First-principles data

crystal	method	valence band offset of CaSb2O6 with respect to BaTiF6 [eV]	conduction band offset of CaSb2O6 with respect to BaTiF6 [eV]
trigonal CaSb2O6(11-20) on rhombohedral BaTiF6(11-20)	r2SCAN+rVV10 with HSE06 band edges	2.22	0.383